DFT (PBEsol) gives Ni$_3$Zn (P4/mmm) a unit cell volume (Z = 1) of 43.64 Å³ and a volume per atom of 10.91 Å³. rev-vdW-DF2 gives AsF$_4$ (P1) a cell volume (Z = 2) of 141.4 Å³. DFT-LDA predicts that palladinite (palladium oxide) has a unit cell volume of 47.93 Å³ and a number of formula units Z of 2. PET-OMAD-S (machine-learned potential) gives Sc$_3$AgGa$_2$ (P4/mmm) a cell volume (Z = 1) of 111.4 Å³. r2SCAN+U predicts that Tl$_2$CaNiF$_6$ (Fm$\bar{3}$m) has a volume of the conventional unit cell of 616.0 Å³ and a number of formula units Z of 4. RPBE predicts that Mg$_2$Cd (Cmcm) has a conventional cell volume of 264.7 Å³ and a number of formula units Z of 4. DFT (r2SCAN) gives Ta$_5$WRu$_4$ (P4/mmm) a volume of the unit cell of 159.4 Å³ and a number of atoms in the cell of 10. DFT (r2SCAN) predicts that RuIn₂SbO₈ (#13) has a unit-cell volume (24 atoms) of 284.9 Å³ and a volume per atom of 11.87 Å³. hybrid DFT (HSE06) gives Ti$_9$Mn$_3$CN$_2$ (P$\bar{3}$m1) a unit cell volume of 213.1 Å³ and a number of atoms in the cell of 15. DFT (r2SCAN) gives Hg$_2$Nb$_9$N$_8$ (R3m) a cell volume (hexagonal axes) of 700.0 Å³ and a number of atoms in the cell of 57. DFT (r2SCAN) predicts that ZrTiGe2Si2 (C2) has a cell volume (12 atoms) of 194.3 Å³ and a volume per atom of 16.19 Å³. r2SCAN+U gives Sr$_3$Co$_2$TiO$_9$ (C2) a conventional cell volume (Z = 2) of 348.3 Å³.